First-principles data

Crystal & Symmetry & Theory & Volume of the unit cell (Z = 1) [Å³] \\
\hline
trigonal AlGaInSb3 & P3m1 & GGA-PBE & 192.3 \\